Simulation summary

## Sr2Ag4Ga3Al (P-4m2)
DFT-r2SCAN results
avg. Bader vol. (Sr): 19.6 Å^3
avg. Bader vol. (Ag): 25.4 Å^3
avg. Bader vol. (Ga): 20.6 Å^3
avg. Bader vol. (Al): 15.6 Å^3

## RbAgPtBr6 (P312)
r2SCAN+rVV10 shifted to the HSE06 gap results
RI at 589 nm (polarization ⊥ c): 2.39
c-axis refractive index at 589 nm: 2.12

## CrOF (P21/m)
DFT-HSE06 results
calculated E_gap: 3.48 eV

## Sr2LaCu3O6 (P4/mmm)
DFT-r2SCAN results
net magnetic moment μ: 0.00 μB per atom

## Ba3CdO4 (Cmmm)
DFT (LDA) results
electron effective mass m*: 0.32 m_0

## BaRuAuP (P4/nmm)
DFT-r2SCAN results
absorption cross section per unit volume of a small sphere in water from 400 to 700 nm: 20 μm²/μm³
absorption cross section per unit volume of a small sphere in water from 700 to 1350 nm: 7.1 μm²/μm³

## Hf3SiN (Cmcm)
DFT-r2SCAN results
compression modulus: 186 GPa

## ScHfSe3 (C2/m)
DFT-r2SCAN results
ρλ along the worst axis: 39.9 ×10⁻¹⁶ Ω m²

## CdI2-type HfTe2
HSE06+D3(BJ) results
lowest ω_opt(Γ) (< 0 if imaginary): 102.9 1/cm

## LuNiC2 (Amm2)
revPBE+D3 results
formation energy from the elements: -0.33 eV atom⁻¹

## Hf2MnCo6 (Fmmm)
DFT-r2SCAN results
compression modulus: 170 GPa

## LaScPd2 (P4/mmm)
DFT-r2SCAN results
4d orbital population per Pd atom (occupied states): 9.3
occupied Pd 4d band center relative to the Fermi level: -3.43 eV

## HfZn2 on α-Ga2O3(11-20)
DFT-r2SCAN results
interfacial energy σ: -3.91 J/m^2

## VCoNi2Si5 (Imm2)
PET-OMat-S (machine-learned potential) results
lowest ω_opt(Γ) (< 0 if imaginary): 107.3 1/cm

## Hf4Zr3In (Immm)
DFT-r2SCAN results
remark: metallic, and in good metals electrons carry most of the heat
B/G: 2.26
longitudinal sound velocity vL: 4.01 km/s
transverse elastic wave velocity vt: 2.11 km/s
Debye-averaged speed of sound: 2.36 km/s
TD: 249 K
κL,min: 0.57 W/mK

## IrSiGe (Pmn21)
DFT (LDA) results
formation energy from the elements: -0.34 eV atom⁻¹

## Zr3Si5Se2 (I4/mmm)
a learned potential, on a structure that the potential relaxed and DFT didn't results
mean atomic volume of the structure optimised with a machine-learned potential and not with DFT: 17.16 Å³ per atom
formation energy from a machine-learning potential on its own relaxed structure without DFT relaxation: -0.682 eV atom⁻¹
MLIP energy above competing phases (MLIP-relaxed structure, no DFT relaxation): 248 meV/atom

## C10H6Tl2F4N4 (C2/m), at a pressure of 1 GPa
GLLB-SC results
remark: doubtful
directionally averaged hole effective mass (harmonic mean): 2.715 m_0

## body-centered cubic Nb, dilute limit of Mg doping
DFT-r2SCAN results
remark: it replaces Nb
solution energy referenced to the solute's elemental chemical potential: 0.87 eV
solution energy at the solubility limit: 0.87 eV
relaxation volume ΔV_rel: 1.2 Å³ per solute atom
maximum binding energy between the solute and a neighbouring vacancy: 0.36 eV

## Sm2Cu2In (P4/mbm)
DFT-r2SCAN results
ρλ along the worst axis: 19.3 ×10⁻¹⁶ Ω m²

## BaBSe3 (P1)
DFT-PBEsol results
lowest ω_opt(Γ) (< 0 if imaginary): 43.72 1/cm
average ε∞: 6.093
static refractive index n(0) averaged over directions: 2.468

## InSbO4 (P21/c), Mg on In's site
r2SCAN with HSE06 band edges results
remark: further charges may be stable
ε(0/−) − Ev: 0.97 eV
Ec − ε(0/−): 1.76 eV

## Al2CO (P-4m2)
DFT-r2SCAN results
electronic part of the relative permittivity (εel): 5.02
ionic contribution to the dielectric constant: 5.81
optical refractive index: 2.24
birefringence magnitude: 0.198
sub-gap reflectivity R: 0.147
electronic polarizability: 6.07 Å³ per formula unit
expt.: Al2CO (hexagonal, P63mc): refractive index 2.11 (at 589 nm, in the basal plane)

## LiTlPb2Cl6 (R3)
r2SCAN+rVV10 results
energy above the ground-state hull: 90 meV/atom
cohesion energy: 3.27 eV atom⁻¹
crystal density: 4.78 g/cc
DFT+SOC formation energy: -1.388 eV atom⁻¹